amorphous Ta34Zr66 by r2SCAN meta-GGA (remark: a learned potential made the glass; some cells are partly ordered; this method failed its lab check) -> total thermal conductivity (100 K) 2.21 W/(m K), total thermal conductivity (150 K) 3.15 W/(m K), total thermal conductivity (200 K) 4.06 W/(m K), total thermal conductivity (250 K) 4.97 W/(m K), total thermal conductivity (400 K) 7.68 W/(m K), total thermal conductivity (500 K) 9.50 W/(m K)
amorphous Ni46Ti54 by r2SCAN meta-GGA (remark: a learned potential made the glass; some cells are partly ordered; this method failed its lab check) -> total thermal conductivity (100 K) 1.77 W/(m K), total thermal conductivity (150 K) 2.48 W/(m K), total thermal conductivity (200 K) 3.13 W/(m K), total thermal conductivity (250 K) 3.75 W/(m K), total thermal conductivity (400 K) 5.62 W/(m K), total thermal conductivity (500 K) 6.90 W/(m K)
amorphous Ca28P5Ti16Zr51 by r2SCAN meta-GGA (remark: a learned potential made the glass; the alloy has partly unmixed; this method failed its lab check) -> total thermal conductivity (100 K) 1.57 W/(m K), total thermal conductivity (150 K) 2.22 W/(m K), total thermal conductivity (200 K) 2.84 W/(m K), total thermal conductivity (250 K) 3.46 W/(m K), total thermal conductivity (400 K) 5.30 W/(m K), total thermal conductivity (500 K) 6.53 W/(m K)
amorphous Ni0.5Zr0.5 by r2SCAN meta-GGA (remark: a learned potential made the glass; this method failed its lab check) -> total thermal conductivity (100 K) 1.96 W/(m K), total thermal conductivity (150 K) 2.76 W/(m K), total thermal conductivity (200 K) 3.51 W/(m K), total thermal conductivity (250 K) 4.26 W/(m K), total thermal conductivity (400 K) 6.47 W/(m K), total thermal conductivity (500 K) 7.95 W/(m K)
amorphous Hf31Ni45P24 by r2SCAN meta-GGA (remark: a learned potential made the glass; this method failed its lab check) -> total thermal conductivity (600 K) 6.37 W/(m K)
amorphous Ni0.5B0.3W0.2 by r2SCAN meta-GGA (remark: a learned potential made the glass; this method failed its lab check) -> total thermal conductivity (100 K) 1.91 W/(m K), total thermal conductivity (150 K) 2.74 W/(m K), total thermal conductivity (200 K) 3.52 W/(m K), total thermal conductivity (250 K) 4.29 W/(m K), total thermal conductivity (400 K) 6.56 W/(m K), total thermal conductivity (500 K) 8.07 W/(m K)